Within r²SCAN, LaRhAsN in No. 129 is found to have a color coordinate L* of 64, an a* coordinate in CIELAB color space of -2, a b* coordinate in CIELAB colour space of -4 and a C* of 4.
Within r²SCAN, calcium rhodium palladium arsenide (Ca2RhPd3As4) in No. 115 is found to have a color coordinate L* of 77, an a* coordinate in CIELAB color space of 2, a b* coordinate in CIELAB colour space of 22 and a C* of 22.
intermetallic Y2MgAu3Ga4 in No. 115 was studied in r²SCAN, where its color coordinate L* equals 77, its a* coordinate in CIELAB color space equals 0.00, its b* coordinate in CIELAB colour space equals 3 and its C* equals 3.
intermetallic LaMgPt4Al2 in No. 166 was studied in r²SCAN, where its color coordinate L* equals 86, its a* coordinate in CIELAB color space equals -2, its b* coordinate in CIELAB colour space equals 12 and its C* equals 12.
intermetallic La2Ni5Zn5 in No. 47 was studied in r²SCAN, where its color coordinate L* equals 77, its a* coordinate in CIELAB color space equals 3, its b* coordinate in CIELAB colour space equals 1 and its C* equals 4.
Within r²SCAN, rhodium niobium sulfide (RhNb3S6) in No. 182 is found to have a color coordinate L* of 67, an a* coordinate in CIELAB color space of -1, a b* coordinate in CIELAB colour space of 0.00 and a C* of 1.
LaPd4Zn6 in P-6m2 was studied in r²SCAN, where its color coordinate L* equals 89, its a* coordinate in CIELAB color space equals 0.00, its b* coordinate in CIELAB colour space equals 16 and its C* equals 16.
Within r²SCAN, intermetallic ZrMnRh2 in No. 225 is found to have a color coordinate L* of 74, an a* coordinate in CIELAB color space of 4, a b* coordinate in CIELAB colour space of 0.00 and a C* of 4.
Sr2MgAg3Sn4 in P-4m2 was studied in r²SCAN, where its color coordinate L* equals 72, its a* coordinate in CIELAB color space equals 3, its b* coordinate in CIELAB colour space equals -2 and its C* equals 3.
Within r2SCAN+rVV10, Sc5GeTe5 in No. 12 is found to have a color coordinate L* of 69, an a* coordinate in CIELAB color space of -1, a b* coordinate in CIELAB colour space of -1 and a C* of 1.
Within r2SCAN+rVV10, copper rhodium telluride (CuRhTe4) in No. 10 is found to have a color coordinate L* of 80, an a* coordinate in CIELAB color space of -1, a b* coordinate in CIELAB colour space of 3 and a C* of 3.
SrPt3Si in C2/m was studied in r²SCAN, where its color coordinate L* equals 78, its a* coordinate in CIELAB color space equals 0.00, its b* coordinate in CIELAB colour space equals 5 and its C* equals 5.
intermetallic LaY2Ni4Ga2 in No. 12 was studied in r²SCAN, where its color coordinate L* equals 79, its a* coordinate in CIELAB color space equals 1, its b* coordinate in CIELAB colour space equals 3 and its C* equals 3.
Within r²SCAN, strontium iridium germanide (SrIr2Ge2) in No. 139 is found to have a color coordinate L* of 69, an a* coordinate in CIELAB color space of 3, a b* coordinate in CIELAB colour space of 1 and a C* of 3.
Within r2SCAN+rVV10, La4BiTe3 in R-3m is found to have a color coordinate L* of 57, an a* coordinate in CIELAB color space of 1, a b* coordinate in CIELAB colour space of -1 and a C* of 2.
Ti3Mo in Fm-3m was studied in r²SCAN, where its color coordinate L* equals 77, its a* coordinate in CIELAB color space equals -1, its b* coordinate in CIELAB colour space equals 3 and its C* equals 3.
intermetallic Ho2Ni2In in No. 65 was studied in r²SCAN, where its color coordinate L* equals 78, its a* coordinate in CIELAB color space equals 3, its b* coordinate in CIELAB colour space equals 4 and its C* equals 5.
WNi4 in I4/m was studied in r²SCAN, where its color coordinate L* equals 83, its a* coordinate in CIELAB color space equals -2, its b* coordinate in CIELAB colour space equals -2 and its C* equals 3.
SrMgAuGe2 in I-4m2 was studied in r²SCAN, where its color coordinate L* equals 72, its a* coordinate in CIELAB color space equals -2, its b* coordinate in CIELAB colour space equals -1 and its C* equals 2.
rubidium platinum neptunium oxide (Rb2PtNpO6) in No. 139 was studied in r²SCAN, where its color coordinate L* equals 57, its a* coordinate in CIELAB color space equals 4, its b* coordinate in CIELAB colour space equals 10 and its C* equals 11.
lanthanum gold antimonide (LaAuSb) in No. 156 was studied in r2SCAN+rVV10, where its color coordinate L* equals 73, its a* coordinate in CIELAB color space equals 2, its b* coordinate in CIELAB colour space equals 4 and its C* equals 4.
intermetallic La2RhPdZn in No. 11 was studied in r²SCAN, where its color coordinate L* equals 76, its a* coordinate in CIELAB color space equals 0.00, its b* coordinate in CIELAB colour space equals 0.00 and its C* equals 0.00.
Ni31Si12 in P321 was studied in r²SCAN, where its color coordinate L* equals 79, its a* coordinate in CIELAB color space equals 0.00, its b* coordinate in CIELAB colour space equals 8 and its C* equals 8.
Within r²SCAN, calcium silver nitride (Ca4Ag2N) in No. 141 is found to have a color coordinate L* of 73, an a* coordinate in CIELAB color space of -5, a b* coordinate in CIELAB colour space of 0.00 and a C* of 5.
Within r2SCAN+rVV10, barium copper arsenide (Ba2CuAs3) in No. 69 is found to have a color coordinate L* of 70, an a* coordinate in CIELAB color space of -2, a b* coordinate in CIELAB colour space of -1 and a C* of 3.
Within r²SCAN, Sc3MgAl2 in P4/mmm is found to have a color coordinate L* of 83, an a* coordinate in CIELAB color space of -4, a b* coordinate in CIELAB colour space of 5 and a C* of 6.
Ni2RuIrAl4 in R-3m was studied in r²SCAN, where its color coordinate L* equals 75, its a* coordinate in CIELAB color space equals 0.00, its b* coordinate in CIELAB colour space equals 8 and its C* equals 8.
intermetallic Ta4Rh5Ir in No. 2 was studied in r²SCAN, where its color coordinate L* equals 80, its a* coordinate in CIELAB color space equals 1, its b* coordinate in CIELAB colour space equals 0.00 and its C* equals 1.
Within r²SCAN, TiCuAuAl in F-43m is found to have a color coordinate L* of 68, an a* coordinate in CIELAB color space of 4, a b* coordinate in CIELAB colour space of -1 and a C* of 4.
Within r²SCAN, intermetallic NbRh in No. 10 is found to have a color coordinate L* of 82, an a* coordinate in CIELAB color space of 1, a b* coordinate in CIELAB colour space of 2 and a C* of 2.
Within r²SCAN, Hf3Ru3Ge2Si in No. 189 is found to have a color coordinate L* of 76, an a* coordinate in CIELAB color space of 0.00, a b* coordinate in CIELAB colour space of 2 and a C* of 2.
Au5In in Cmmm was studied in r²SCAN, where its color coordinate L* equals 86, its a* coordinate in CIELAB color space equals 2, its b* coordinate in CIELAB colour space equals 11 and its C* equals 11.